We ran r2SCAN meta-GGA on MgNiPt2 in I4/mmm and found that its energy above the hull (EAH) is 46 meV atom⁻¹, its atomization energy per atom is 4.93 eV per atom, its N(E_F) is 0.63 per eV per atom, its Sommerfeld constant without mass enhancement is 5.88 mJ/(mol K²), its mass per unit volume is 13.79 g cm⁻³ and its formation energy with SOC is -0.474 eV per atom.
When cubic Fe₃Ti₃N in Fd3̄m is calculated with r2SCAN meta-GGA, the energy above the hull (EAH) is 7 meV atom⁻¹, the atomization energy per atom is 5.42 eV per atom, the N(E_F) is 0.47 per eV per atom, the Sommerfeld constant without mass enhancement is 7.70 mJ/(mol K²) and the mass per unit volume is 6.26 g cm⁻³.
We ran r²SCAN+rVV10 on monoclinic CuSeF in C2/m and found that its energy above the hull (EAH) is 84 meV atom⁻¹, its atomization energy per atom is 3.49 eV per atom, its N(E_F) is 0.35 per eV per atom, its Sommerfeld constant without mass enhancement is 2.49 mJ/(mol K²) and its mass per unit volume is 5.66 g cm⁻³.
We ran r2SCAN meta-GGA on tetragonal AuRh₂Cr in P4/mmm and found that its energy above the hull (EAH) is 82 meV atom⁻¹, its atomization energy per atom is 4.50 eV per atom, its N(E_F) is 0.80 per eV per atom, its Sommerfeld constant without mass enhancement is 7.52 mJ/(mol K²), its mass per unit volume is 13.02 g cm⁻³ and its formation energy with SOC is -0.060 eV per atom.